Simulation summary

| Compound | Symmetry | Case | Theory | Result |
|---|---|---|---|---|
| NaRb₃Cs₄Br₈ | R-3m | - | r²SCAN+rVV10 | quadrupole coupling size (Na) 0.214 MHz; highest NQR line (Na) 0.107 MHz |
| Sn₂Pd₄Ca | I4/mcm | (101) surface plane, film 8.7 angstroms in thickness | DFT (PBEsol) | surface energy 1.3 J/m2 |
| 2D heterostructure InSe/BiOBr | - | - | HSE06 with r²SCAN's spin-orbit shift | theoretical lower sheet's gap 3.08 eV; theoretical upper sheet's gap 2.39 eV |
| ScCu₃Ba₄O₉ | Pm-3n | - | r2SCAN meta-GGA | plasma frequency 2.71 eV; rms Fermi velocity 6.48 ×10⁵ m/s; resistivity times mean free path 43.5 ×10⁻¹⁶ Ω m² |
| MnC₆O₆N₂H₆S₂F₆ | P-1 | - | r²SCAN+U+rVV10 | nearest neighbours (C–H) 1.09 Å; nearest neighbours (C–N) 1.15 Å; nearest neighbours (C–F) 1.33 Å; nearest neighbours (O–S) 1.44 Å; nearest neighbours (Mn–O) 2.17 Å |
| Hf2Zr2Al3 | P6/mmm | - | HISS | theoretical band gap 0.0 eV |
| LaBrClI | Pm | SL with (m, n) = (1, 1) | DFT (PBEsol) | energy of formation -2.2 eV/atom |
| Cu₂Sr₃O₄F₂ | I4/mmm | - | HSE06 hybrid DFT | theoretical band gap 2.6 eV |